Simulation summary

Within r2SCAN, Sc₂O₂Te (P6₃/mmc, no. 194) is found to have an ε_2 at 0.5 eV excluding the intraband (Drude) term of 0.00, an ε_2 at 0.75 eV excluding the intraband (Drude) term of 0.01, an ε_2 at 1 eV excluding the intraband (Drude) term of 0.23, an ε_2 at 1.25 eV excluding the intraband (Drude) term of 1.0, an ε_2 at 1.5 eV excluding the intraband (Drude) term of 3.1 and an ε_2 at 2 eV excluding the intraband (Drude) term of 3.7.

Al₁₁PtSr (C2/m, no. 12) was studied in r2SCAN, where its ε_2 at 3 eV excluding the intraband (Drude) term equals 14 and its ε_2 at 5 eV excluding the intraband (Drude) term equals 4.0.

AlNiLaN (P4/nmm, no. 129) was studied in r2SCAN, where its ε_2 at 3 eV excluding the intraband (Drude) term equals 8.4 and its ε_2 at 5 eV excluding the intraband (Drude) term equals 6.5.

Ir2ZnAl8 (C2/m) was studied in r2SCAN, where its ε_2 at 0.5 eV excluding the intraband (Drude) term equals 41, its ε_2 at 0.75 eV excluding the intraband (Drude) term equals 34, its ε_2 at 1 eV excluding the intraband (Drude) term equals 32, its ε_2 at 1.25 eV excluding the intraband (Drude) term equals 32, its ε_2 at 1.5 eV excluding the intraband (Drude) term equals 24 and its ε_2 at 2 eV excluding the intraband (Drude) term equals 25.